* Sc5O7 in C2/m: DFT-r2SCAN logarithmically averaged phonon energy ħω_log 40.8 meV, λ⟨ω²⟩ (r2SCAN) 605 meV²
* TiNb2Mo in F-43m, spin-orbit: if heavy: DFT-r2SCAN logarithmically averaged phonon energy ħω_log 13.7 meV, clean-limit London penetration depth (r2SCAN, with any spin-orbit correction) 41 nm, r2SCAN superconducting coherence length in the clean limit, including any spin-orbit correction 13 nm, r2SCAN Fermi-surface spread of the superconducting gap Δk, including any spin-orbit correction 13 %, r2SCAN λ⟨ω²⟩ with spin-orbit correction where applied 421 meV²